Computed values

Formula & Space group & System & Functional & Remark & Result \\
\hline
PrZn2 & Imma, orthorhombic & - & r²SCAN & - & electrons per atom (filled shells, Pr 5d) 2.9; band centre from the Fermi level (filled shells, Pr 5d) -1.72 eV; electrons per atom (filled shells, Zn 3d) 9.9; band centre from the Fermi level (filled shells, Zn 3d) -7.20 eV \\
rhombohedral lanthanum aluminate (10-14) covered by Zr3Si(110) & - & - & r2SCAN+rVV10 & this method failed a lab check: work of separation & work of separation 2.36 J/m² \\
Sr6RhPd2 & P21/c, monoclinic & - & r²SCAN & - & states at the Fermi level 0.57 per eV per atom \\
Cu6Sn5(001) on bismuth stannate (110) & - & - & r2SCAN+rVV10 with HSE06 band edges & this method failed a lab check: a barrier's change between two metals on one substrate & hole barrier 3.05 eV \\
ScRu2Sn2 & Pmmn, orthorhombic & - & r²SCAN & - & field gradient Vzz (Sc) 2.38 ×10²¹ V/m²; field gradient's asymmetry (Sc) 0.40; quadrupole coupling size (Sc) 12.7 MHz; highest NQR line (Sc) 2.67 MHz \\
LaCe2Cu4Si4 & Immm, orthorhombic & - & r²SCAN & - & calculated band gap 0.00 eV \\
Be2(BO3)Cl & R-3c & - & r²SCAN & - & mean Bader basin volume (Be) 1.5 Å³; mean Bader basin volume (B) 1.6 Å³; mean Bader basin volume (O) 15.5 Å³; mean Bader basin volume (Cl) 35.9 Å³ \\
YMgRhCu & F-43m, cubic & - & r²SCAN & - & states at the Fermi level 0.64 per eV per atom \\
La2(C4O4)(SO4)2·4H2O & P21/c, monoclinic & - & r2SCAN+rVV10 & - & hole mass (at 18° from a) 8.4 m_e; hole mass (at 18° from the normal to the ab plane) 16 m_e; hole mass (along b) 17 m_e \\
Pb2ZrTiO6 & R3m & interstitial H & HSE & - & zero phonon line (hole capture at charge 0) 3.25 eV; relaxation energy (hole capture at charge 0) 0.82 eV; mean phonon energy (hole capture at charge 0) 80 meV; lower bound on the Huang Rhys factor (hole capture at charge 0) 10.3; classical barrier to nonradiative capture (hole capture at charge 0) 1.79 eV; emission peak if radiative (hole capture at charge 0) 2.43 eV \\
pyrite copper disulphide & - & - & r²SCAN & - & quadrupole coupling size (S) 29.9 MHz; highest NQR line (S) 14.9 MHz \\
YSc4Ru5 & P4/mmm & - & r²SCAN & - & states at the Fermi level 0.78 per eV per atom \\
NbVF6 & P-1, triclinic & - & HSE & - & calculated least direct gap 1.80 eV \\
Mo2Se3S & P3m1, trigonal & selenium vacancy defect (VSe), Wyckoff position 1a (0, 0, 0.62) & HSE & further charges may be stable & transition level above valence band (0/-1) 1.06 eV; transition level below conduction band (0/-1) 0.15 eV \\
BaSr2Ga2Ge2 & Immm & - & r²SCAN & - & bulk modulus 44 GPa \\
Ti2CuGa & P4/mmm, tetragonal & - & r²SCAN & - & smallest cell that fits ZnO(0001) within 2% 109 Å²; strain at the best simple match to ZnO(0001) 2.2 % \\
Y2AuZnSi2 & P-6m2, hexagonal & - & LDA & - & volume 19.2 Å³/atom \\
AgInTeSe (1 1 -1) & Cc, monoclinic & terminated by Se over In, from the bulk band edges & HSE & - & surface ionization energy 5.73 eV \\
a-Hf0.59Nb0.26Ge0.15O2.13 & - & - & r2SCAN+rVV10 & a learned potential made the glass & density 7.290 g/cm³; Young's modulus 112 GPa; mean coordination of the cations 5.97; mean bond length 2.043 Å; formation energy -3.18 eV/atom \\
PrMn2Ge2 (1 1 2) & I4/mmm, tetragonal & - & r²SCAN & - & surface energy 1.25 J/m2 \\
RbPtUTe3 & Cmcm, orthorhombic & - & r2SCAN+rVV10 & - & nearest neighbours (Pt–Te) 2.64 Å; nearest neighbours (U–Te) 3.01 Å; nearest neighbours (Rb–Te) 3.59 Å \\
Mn5Si & Cmmm, orthorhombic & - & r²SCAN & - & mean Bader charge (Mn) 0.16 e; mean Bader charge (Si) -0.81 e \\
ScMgCu4In2 & P4/mmm & - & r²SCAN & - & bulk modulus 99 GPa \\
Y6Ge3S14 & P3, trigonal & neutral sulfur vacancy defect (VS), Wyckoff position 3d at (0.09, 0.24, 0.25), in the S-rich limit & r²SCAN & - & unrelaxed formation energy 2.78 eV; change of net moment 0.0 μB \\